At the PET-OMAD-S+D3(BJ) (machine-learned potential) level, In2S3 (indium sulfide) (space group No. 8) shows a unit cell volume (Z = 2) of 210.3 Å³.